{"compound": "HfCrCo₄", "space_group": "F4̄3m", "method": "r²SCAN+SOC", "Hf orbital magnetic moment (spin quantization axis along a) [μB]": -0.015, "Cr orbital magnetic moment (spin quantization axis along a) [μB]": -0.037, "Co orbital magnetic moment (spin quantization axis along a) [μB]": 0.091}
{"compound": "KSnP", "space_group": "P63mc", "method": "r²SCAN+rVV10 shifted to the HSE06 gap", "theoretical blueshift of the absorption onset from the bandgap [eV]": 0.41, "direct absorption onset at α = 10 μm⁻¹ [eV]": 2.50, "absorption coefficient at 589 nm from direct transitions [per μm]": 1.5, "ideal solar cell efficiency η (thickness L = 0.5 μm, direct absorption) [%]": 21.8}
{"compound": "C₁₀H₁₈OS₄", "space_group": "P2₁", "method": "r²SCAN+rVV10", "formation energy [eV/atom]": -0.15}
{"compound": "La₃ZnN", "space_group": "R3̄c", "system": "(112̄0) surface, 10.6 Å thick layer", "method": "SevenNet-l3i5 (machine-learned potential)", "surface energy per unit area [J/m²]": 0.39}
{"compound": "glassy tantalum hafnium silicon oxide (Hf/(Ta+Hf+Si) = 0.27, Si/(Ta+Hf+Si) = 0.09)", "method": "r²SCAN with HSE06's shift", "remark": "a learned potential made the glass", "theoretical E_g (Tauc) [eV]": 4.792, "refractive index (633 nm)": 2.072}
{"compound": "K₃CeTb₂S₆", "space_group": "C2/m", "method": "r²SCAN+rVV10", "formation energy [eV/atom]": -2.18}
{"compound": "Ti₂O₃", "space_group": "C2/c", "method": "r²SCAN+U", "remark": "the magnetic order is undecided", "net spin moment [μB per atom]": 0.00}
{"compound": "Mg3Hg2Se5", "space_group": "I-4m2", "method": "r²SCAN+rVV10", "theoretical smallest direct band-gap energy E_g,dir [eV]": 0.96}
{"compound": "ScInS₂", "space_group": "P3̄m1", "method": "SCAN", "DOS within ~0.2 eV of E_F [states/eV per atom]": 0.032}
{"compound": "Mn₂Co₄Ga₂C", "space_group": "I4/mmm", "method": "r2SCAN", "slope of ln(magnetic moment) vs. ln(volume)": 0.40, "bulk modulus [GPa]": 198}
{"compound": "BaY4Te6", "space_group": "Cmcm", "method": "r²SCAN+rVV10", "density of states at the Fermi energy [per eV per atom]": 0.36}
{"compound": "Mo₂SSe₃", "space_group": "P3m1", "system": "biaxial ε_∥ = -3%, (0001) plane", "method": "rev-vdW-DF2", "softest optical mode frequency at q = 0 (negative if unstable) [1/cm]": 27.80}
{"compound": "Ti₃Mn₂Ir", "space_group": "P4/mmm", "method": "r2SCAN", "elastic constant C11 [GPa]": 319, "elastic constant C12 [GPa]": 102, "elastic constant C13 [GPa]": 94.3, "elastic constant C33 [GPa]": 345, "elastic constant C44 [GPa]": 53.6, "elastic constant C66 [GPa]": 69.7}
{"compound": "KRhNpSe3", "space_group": "P21/m", "method": "r²SCAN+rVV10", "V_zz(K) [×10²¹ V/m²]": -0.95, "K-site field-gradient asymmetry parameter": 0.71, "magnitude of e²qQ/h at the K site [MHz]": 1.38, "maximum potassium nuclear quadrupole resonance (NQR) frequency [MHz]": 0.745, "V_zz(Rh) [×10²¹ V/m²]": 6.28, "Rh-site field-gradient asymmetry parameter": 0.92}
{"compound": "CrMnCuAu", "space_group": "I4̄m2", "method": "r2SCAN", "mean atoms-in-molecules (AIM) basin volume for Cr [Å^3]": 11.9, "mean atoms-in-molecules (AIM) basin volume for Mn [Å^3]": 12.1, "mean atoms-in-molecules (AIM) basin volume for Cu [Å^3]": 13.3, "mean atoms-in-molecules (AIM) basin volume for Au [Å^3]": 20.9}
{"compound": "Ca₃Au₉Si₂", "space_group": "Pnnm", "method": "r2SCAN", "mean atoms-in-molecules (AIM) basin volume for Ca [Å^3]": 13.2, "mean atoms-in-molecules (AIM) basin volume for Au [Å^3]": 23.7, "mean atoms-in-molecules (AIM) basin volume for Si [Å^3]": 12.9}
{"compound": "Rb₂U₃WO₁₂", "space_group": "C2/m", "method": "HSE06", "theoretical bandgap [eV]": 2.91}
{"compound": "C₄O₂SCl₄", "space_group": "C2/c", "method": "r²SCAN+rVV10", "energy above hull (E_hull) [meV per atom]": 307, "atomization energy per atom [eV/atom]": 4.31, "crystal density [g/cc]": 2.06}
{"compound": "Ba₂IrPtZn₆", "space_group": "Fm3̄m", "method": "r2SCAN", "Ba 5p PDOS per atom integrated over occupied states": 6.0, "band center ε_5p − E_F of occupied Ba states [eV]": -14.25, "Ir 5d PDOS per atom integrated over occupied states": 8.7, "band center ε_5d − E_F of occupied Ir states [eV]": -2.61, "Pt 5d PDOS per atom integrated over occupied states": 9.4, "band center ε_5d − E_F of occupied Pt states [eV]": -3.52}
{"compound": "Pm-3n Mo3Si(110) on F-43m ZnS(110)", "method": "r²SCAN+rVV10", "shortest distance across the interface [Å]": 2.36, "interfacial dipole [eV]": -0.574}
{"compound": "ilmenite-type ZnGeO₃", "method": "r2SCAN", "specific heat c_v at 298 K [J g⁻¹ K⁻¹]": 0.493}
{"compound": "BaSrMgAs2", "space_group": "Cmc21", "method": "r²SCAN and r²SCAN+rVV10", "high-frequency relative permittivity": 7.85, "phonon contribution to the static permittivity": 6.87, "refraction index": 2.80, "birefringence magnitude": 0.078, "reflectance R (hν < E_g)": 0.225, "electronic contribution to the polarizability [Å³ per formula unit]": 25.2}
{"compound": "SrPdF₄", "space_group": "I4/mcm", "system": "conduction electrons", "method": "r²SCAN+SOC", "S (900 K, doping 1e+18 cm⁻³) [uV/K]": -795, "S (900 K, doping 1e+19 cm⁻³) [uV/K]": -598, "S (900 K, doping 1e+20 cm⁻³) [uV/K]": -400, "S (900 K, doping 1e+21 cm⁻³) [uV/K]": -205}
{"compound": "ZrTiTe₄", "space_group": "P2/m", "method": "PBEsol+SOC", "superconducting gap parameter Δ [meV]": 0.017, "London length λ_L [nm]": 78, "superconducting coherence length [nm]": 4000, "phonon-enhanced Sommerfeld coefficient [mJ/(K² mol of formula units)]": 8.8, "spin-summed Fermi-level DOS [per eV per atom]": 0.46, "unscreened plasma frequency [eV]": 3.0}